First-principles data

O12 P3 Ti1 W1 (R3c) / r²SCAN+U / magnetic moment 0.00 μB/formula unit
antiperovskite rubidium auride oxide (Pm-3m) / DFT-r2SCAN / total magnetic moment 0.00 μB per formula unit